Compound, Symmetry, Functional, Calculated first bright exciton energy (based on the G0W0 gap) [eV]
Ge₂O₇Sr₃, I4/mmm, "the Bethe-Salpeter equation (on r²SCAN's bands, from G0W0's gap)", 4.34